* Cu6Se8SnW in F-43m: DFT-r2SCAN modulus of rigidity 22.2 GPa, Young's modulus (Y) 58.3 GPa, Poisson coefficient 0.32, density 6.07 g/cm3, bulk modulus B 53.0 GPa, universal anisotropic index 0.50
* Ga2LaNi4Sr2 in C2/m: DFT-r2SCAN modulus of rigidity 22.2 GPa, Young's modulus (Y) 58.3 GPa, Poisson coefficient 0.31, density 6.17 g/cm3, bulk modulus B 49.5 GPa, universal anisotropic index 1.7
* ordered Mg3In0.5Al0.5 in P4/mmm: DFT-r2SCAN modulus of rigidity 24.6 GPa, Young's modulus (Y) 62.7 GPa, Poisson coefficient 0.28, density 2.78 g/cm3, bulk modulus B 46.5 GPa, universal anisotropic index 0.10
* Al7Au4Sc3 in C2/m: DFT-r2SCAN modulus of rigidity 54.4 GPa, Young's modulus (Y) 141 GPa, Poisson coefficient 0.29, density 7.43 g/cm3, bulk modulus B 113 GPa, universal anisotropic index 0.24
* Sc4TaRu5 in R-3m: DFT-r2SCAN modulus of rigidity 79 GPa, Young's modulus (Y) 206 GPa
* YPt9Ga2 in P4/mmm: DFT-r2SCAN modulus of rigidity 69.6 GPa, Young's modulus (Y) 189 GPa, Poisson coefficient 0.36, density 17.5 g/cm3, bulk modulus B 217 GPa, universal anisotropic index 0.32
* AlO4W in C2/m: r2SCAN+U+rVV10 modulus of rigidity 154 GPa, Young's modulus (Y) 388 GPa
* BaCaSe4Sr2 in P2/m: r2SCAN+rVV10 modulus of rigidity 29.3 GPa, Young's modulus (Y) 72.5 GPa, Poisson coefficient 0.24, density 4.51 g/cm3, bulk modulus B 46.3 GPa, universal anisotropic index 0.73